Computed values

Formula, Space group, Method, Result
cesium lanthanum hydride (Cs3LaH6), Fm-3m, "PBEsol, at the ground state's structure", predicted Ce³⁺ 5d level position below the host CBM 0.41 eV
CaLaAgTe2Se, Cmcm, r2SCAN+rVV10, energy offset between the first and second valence bands 0.19 eV